| compound | space group | theory | result |
|---|---|---|---|
| Au2V5Ti | P-4m2, no. 115 | r²SCAN | Fermi-level density of states g(E_F) in the presence of SOC 0.91 per eV per atom |
| ZrPt12In3 | P4/mmm | r²SCAN | Fermi-level density of states g(E_F) in the presence of SOC 0.56 per eV per atom |
| CoPdPt3 | C2/m | r²SCAN | Fermi-level density of states g(E_F) in the presence of SOC 0.97 per eV per atom |
| IrIn3F | Cmmm | r2SCAN+rVV10 | Fermi-level density of states g(E_F) in the presence of SOC 0.30 per eV per atom |
| SnPt7Sb2 | I4/mmm, no. 139 | r²SCAN | Fermi-level density of states g(E_F) in the presence of SOC 0.21 per eV per atom |
| Ir2RhMn | I4/mmm, no. 139 | r²SCAN | Fermi-level density of states g(E_F) in the presence of SOC 0.94 per eV per atom; SOC-corrected cohesive energy 5.55 eV per atom |
| K3Po2S | P-62m, no. 189 | r2SCAN+rVV10 | Fermi-level density of states g(E_F) in the presence of SOC 0.28 per eV per atom |
| Bi2AuAgBa2 | P-6m2, no. 187 | r2SCAN+rVV10 | Fermi-level density of states g(E_F) in the presence of SOC 0.017 per eV per atom |
| SnAg2BaTe4 | I222, no. 23 | r2SCAN+rVV10 | Fermi-level density of states g(E_F) in the presence of SOC 0.03 per eV per atom |
| SnRh6Nb5 | Cmmm, no. 65 | r²SCAN | Fermi-level density of states g(E_F) in the presence of SOC 0.78 per eV per atom |
| Ni3Te2 | Ibam, no. 72 | r²SCAN | Fermi-level density of states g(E_F) in the presence of SOC 0.68 per eV per atom |
| ordered Ba0.5Sr0.5PtGa | P-3m1, no. 164 | r²SCAN | Fermi-level density of states g(E_F) in the presence of SOC 0.55 per eV per atom |
| CuTl2RbCl5 | I4/mcm, no. 140 | r2SCAN+rVV10 | Fermi-level density of states g(E_F) in the presence of SOC 0.41 per eV per atom |
| SnHf2C | R3m, no. 160 | r²SCAN | Fermi-level density of states g(E_F) in the presence of SOC 0.33 per eV per atom |
| HfZr4TiSi4 | P4/m | r²SCAN | Fermi-level density of states g(E_F) in the presence of SOC 0.57 per eV per atom; SOC-corrected cohesive energy 6.06 eV per atom |
| SnPd2Ca | R-3m, no. 166 | r²SCAN | Fermi-level density of states g(E_F) in the presence of SOC 0.46 per eV per atom |
| HfCo7 | P4/mmm | r²SCAN | Fermi-level density of states g(E_F) in the presence of SOC 0.57 per eV per atom; SOC-corrected cohesive energy 4.81 eV per atom |
| Y2PIBr | P3m1 | r2SCAN+rVV10 | Fermi-level density of states g(E_F) in the presence of SOC 0.27 per eV per atom |
| SnAuBa | Imm2, no. 44 | r²SCAN | Fermi-level density of states g(E_F) in the presence of SOC 0.27 per eV per atom |
| YGeSb | Cmcm, no. 63 | r²SCAN | Fermi-level density of states g(E_F) in the presence of SOC 0.26 per eV per atom |
| MoPt9Zn2 | P4/mmm | r²SCAN | Fermi-level density of states g(E_F) in the presence of SOC 0.71 per eV per atom |
| Ir3Ti2Hf | P4/mmm, no. 123 | r²SCAN | Fermi-level density of states g(E_F) in the presence of SOC 0.69 per eV per atom; SOC-corrected cohesive energy 6.69 eV per atom |
| BiAuCa2 | P4/mmm, no. 123 | r2SCAN+rVV10 | Fermi-level density of states g(E_F) in the presence of SOC 0.32 per eV per atom |
| Al2ZnCuPt4 | R-3m, no. 166 | r²SCAN | Fermi-level density of states g(E_F) in the presence of SOC 0.43 per eV per atom; SOC-corrected cohesive energy 4.86 eV per atom |